Zn3CdSe4 (space group P-43m) / DFT-PBE / ZnSe–CdSe mixing energy (F-43m endmembers as reference): 11.86 meV/atom